Calculated properties

compound  symmetry  functional  remark  ratio of κph along the most conductive direction to that along the least conductive (300 K, Boltzmann equation, r²SCAN+U)  lattice thermal conductivity κl along the lowest-conductivity direction, calculated with r²SCAN+U at 300 K [W/mK]  average lattice thermal conductivity at 300 K from the Boltzmann transport equation with r2SCAN+U [W/mK]
nickel metavanadate  P-1, No. 2  Boltzmann equation in r2SCAN+U  without scattering by spins  1.47  4.65  5.79